We ran r2SCAN+D3(BJ)-ATM on LiNbO3-type ZnTiO3 in R3c and found that its unit cell volume (hexagonal axes) is 305.6 Å³ and its number of formula units Z is 6. We ran PBE+D3(BJ) on wurtzite AlSb and found that its unit-cell volume (4 atoms) is 116.6 Å³. We ran r2SCAN+rVV10 on Mn3Ga2Al in Cmmm and found that its cell volume is 159.6 Å³ and its number of atoms in the cell is 12. When YAu11In in C2/m is calculated with r²SCAN, the cell volume (Z = 2) is 503.4 Å³. We ran GGA-PBEsol on Ge5STe4 in R-3m and found that its unit cell volume (hexagonal axes) is 727.6 Å³ and its number of formula units Z is 3. We ran SevenNet-l3i5 (machine-learned potential) on Ge2ZrTiO6 in P4/mmm and found that its unit cell volume (10 atoms) is 131.0 Å³. When TiSn3Sb5 in P-62m is calculated with r2SCAN+rVV10, the unit-cell volume (9 atoms) is 236.1 Å³. We ran GGA-PBEsol on CsSnSe3 in P-1 and found that its conventional cell volume (Z = 2) is 347.9 Å³. When Ti3Zr3Au2 in R32 is calculated with GGA-PBEsol, the unit cell volume (hexagonal axes, 24 atoms) is 436.0 Å³. When ZrSe2 in P42/nmc is calculated with SevenNet-0 (machine-learned potential), the unit cell volume is 143.2 Å³, the number of formula units Z is 2 and the volume per atom is 23.87 Å³. When face-centered cubic Pd is calculated with GGA-PBE, the unit cell volume (4 atoms) is 61.21 Å³ and the volume per atom is 15.30 Å³. We ran PET-OMat-S (machine-learned potential) on β-SiC and found that its volume of the unit cell is 83.81 Å³, its number of formula units Z is 4 and its volume per atom is 10.48 Å³. We ran MACE-MPA-0 (machine-learned potential) on Ag2Ga2Se3S in C2 and found that its cell volume (16 atoms) is 398.4 Å³. When Cu2ZnGeTe2Se2 in P1 is calculated with GGA-PBEsol, the unit-cell volume is 190.9 Å³ and the number of atoms in the cell is 8. When La6In2B in Fm-3m is calculated with r²SCAN, the volume of the unit cell (Z = 4) is 1130 Å³ and the volume per atom is 31.40 Å³. We ran DFT-LDA on ordered Mg0.5Zn1.5Pt in P6/mmm and found that its volume of the unit cell is 92.44 Å³ and its number of atoms in the cell is 6. When CaPd4In2Sn in R-3m is calculated with HSE03, the cell volume (hexagonal axes) is 445.7 Å³ and the number of formula units Z is 3. When Ta3CB2 in Amm2 is calculated with optB88-vdW, the cell volume V is 291.8 Å³, the number of atoms in the cell is 24 and the volume per atom is 12.16 Å³. We ran HSE on Tl2HgSnS4 in C2 and found that its unit cell volume is 453.7 Å³, its number of formula units Z is 2 and its volume per atom is 28.36 Å³. We ran r2SCAN+rVV10 on LiSrVO4 in Cc and found that its unit cell volume (Z = 4) is 377.2 Å³ and its volume per atom is 13.47 Å³. When Cd2AlNO2 in Cmc21 is calculated with MS1, the unit-cell volume is 338.2 Å³, the number of formula units Z is 4 and the volume per atom is 14.09 Å³. We ran SOGGA11 on Mg4Pd6SbAs in C2/m and found that its unit-cell volume (24 atoms) is 402.8 Å³ and its volume per atom is 16.78 Å³. We ran GGA-PBEsol on Mg5CdLa8Ge2 in I4/mmm and found that its cell volume V is 909.8 Å³ and its number of formula units Z is 2. We ran rVV10 on Sn4SSeTe2 in Pm and found that its unit cell volume is 249.1 Å³ and its number of formula units Z is 1. We ran GGA-PBE on Sc2In2AlGaN6 in Pm and found that its cell volume (12 atoms) is 135.1 Å³. We ran r2SCAN+rVV10 on In8Ga4Sb5P7 in C2 and found that its unit cell volume (Z = 2) is 1296 Å³. We ran DFT-LDA on NbRuMo2 in P4/mmm and found that its cell volume is 60.17 Å³ and its number of atoms in the cell is 4. When Zn2InAl3O8 in R-3m is calculated with GGA-PBE, the conventional cell volume (hexagonal axes) is 449.2 Å³ and the number of formula units Z is 3. We ran r²SCAN on LaPt4Sn2 in I4/mcm and found that its volume of the unit cell (Z = 4) is 568.4 Å³. We ran GGA-PBEsol on ZrInAl2 in P4/mmm and found that its cell volume is 73.86 Å³ and its number of atoms in the cell is 4. We ran r²SCAN on Ca3Ga4Ge4 in Immm and found that its volume of the conventional unit cell is 470.1 Å³, its number of atoms in the cell is 22 and its volume per atom is 21.37 Å³. When LaBiPdS5 in Pc is calculated with r2SCAN+rVV10, the volume of the unit cell (16 atoms) is 350.9 Å³ and the volume per atom is 21.93 Å³.